r2SCAN+rVV10 run on Rb2TiCl4F2 in C2/m, monoclinic finished: energy above hull = 19 meV/atom, cohesive energy = 4.15 eV/atom, density = 3.00 g/cm³
r2SCAN+rVV10 run on CsTlZn2Cl8 in R-3, rhombohedral finished: energy above hull = 26 meV/atom, cohesive energy = 2.85 eV/atom, density = 3.92 g/cm³, formation energy with spin-orbit coupling = -1.423 eV/atom